[TPSS] Al5P2AsSb2 [P1] (remark: doubtful: it includes the strain energy of another functional's geometry): E − E(Imm2 ordering) = -10.03 meV per atom